Simulation summary

compound & symmetry & system & functional & remark & result \\
\hline
triclinic Hf$_{2}$ON$_{2}$ & P1 & substitutional F on the O site (F$_\text{O}$), Wyckoff 1a (0.56, 0.03, 0.78), at the chemical potential limit that most favors the defect & r2SCAN with HSE06 band edges & further charges may be stable & formation energy at the VBM for charge state +1 -1.49 eV \\
SrCuAs & P63/mmc & Se on As's site, in the growth that favours it most & r2SCAN with HSE06 band edges & - & formation energy at the VBM for charge state +1 1.47 eV; formation energy at the VBM for charge state 0 1.98 eV \\
Tl3BSe3 & P21/m & B vacancy, in the growth that favours it most & r2SCAN+rVV10 with HSE06 band edges & further charges may be stable & formation energy at the VBM for charge state +1 0.47 eV; formation energy at the VBM for charge state -1 1.11 eV; formation energy at the VBM for charge state -3 2.36 eV \\
beta-lithium orthotantalate & - & interstitial Ta (Ta$_\text{i}$), under the most favorable growth conditions for the defect & r2SCAN with HSE06 band edges & - & formation energy at the VBM for charge state -2 15.52 eV; formation energy at the VBM for charge state -3 21.33 eV \\
monoclinic Ta$_{2}$O$_{3}$(TeO$_{3}$)$_{2}$ & P2$_{1}$/c & substitutional Tb on the Te site (Tb$_\text{Te}$), Wyckoff 4e, fractional coordinates (0.46, 0.06, 0.83), defect formation energy minimized over allowed chemical potentials & r2SCAN with HSE06 band edges & - & formation energy at the VBM for charge state 0 3.02 eV; formation energy at the VBM for charge state -1 4.32 eV \\
orthorhombic lanthanum tantalate & Cmc2$_{1}$ & substitutional Ti on the Ta site (Ti$_\text{Ta}$), under the most favorable growth conditions for the defect & r2SCAN with HSE06 band edges & further charges may be stable; The perfect crystal gains by a distortion that a defect or a carrier set off in another calculation, so it is probably unstable at 0 K, and these numbers are for the undistorted form & formation energy at the VBM for charge state +3 -1.63 eV; formation energy at the VBM for charge state -1 2.72 eV \\
tetragonal CsNaTe & P4/nmm & Na on the Cs site (Na$_\text{Cs}$), under the most favorable growth conditions for the defect & r2SCAN+rVV10 with HSE06 band edges & - & formation energy at the VBM for charge state +2 1.09 eV; formation energy at the VBM for charge state +1 0.31 eV; formation energy at the VBM for charge state 0 0.53 eV; formation energy at the VBM for charge state -1 3.62 eV; formation energy at the VBM for charge state -2 7.12 eV \\
tetragonal In$_{2}$MoO$_{6}$ & P4$_{2}$/mnm & In on the Mo site (In$_\text{Mo}$), under the most favorable growth conditions for the defect & r2SCAN with HSE06 band edges & - & formation energy at the VBM for charge state +1 5.88 eV; formation energy at the VBM for charge state 0 5.28 eV; formation energy at the VBM for charge state -1 6.25 eV; formation energy at the VBM for charge state -2 7.24 eV; formation energy at the VBM for charge state -3 8.63 eV \\
rhombohedral CdIn$_{4}$As$_{4}$S & R3m & substitutional Mg on the In site (Mg$_\text{In}$), Wyckoff 3a (0, 0, 0.4), at the chemical potential limit that most favors the defect & r2SCAN+rVV10 with HSE06 band edges & - & formation energy at the VBM for charge state 0 1.06 eV; formation energy at the VBM for charge state -1 1.09 eV \\
monoclinic magnesium germanium nitride & Cm & Mg on the Ge site (Mg$_\text{Ge}$), Wyckoff position 2a at (0.75, 0, 0.27), chemical potentials set by the host's decomposition phases & r2SCAN with HSE06 band edges & further charges may be stable & formation energy at the VBM for charge state -1 3.60 eV; formation energy at the VBM for charge state -2 4.68 eV \\
orthorhombic MgSiN2 & Pna21 & interstitial Si, in the growth that favours it most & r2SCAN with HSE06 band edges & - & formation energy at the VBM for charge state +3 0.24 eV; formation energy at the VBM for charge state +2 1.78 eV; formation energy at the VBM for charge state +1 5.03 eV; formation energy at the VBM for charge state 0 8.44 eV; formation energy at the VBM for charge state -1 12.36 eV \\
Ge2ON2 & Cmc21 & N on Ge's site, in equilibrium with the phases into which the crystal would decompose & r2SCAN with HSE06 band edges & - & formation energy at the VBM for charge state +1 5.72 eV; formation energy at the VBM for charge state 0 8.04 eV; formation energy at the VBM for charge state -1 10.47 eV; formation energy at the VBM for charge state -2 14.28 eV; formation energy at the VBM for charge state -3 19.10 eV \\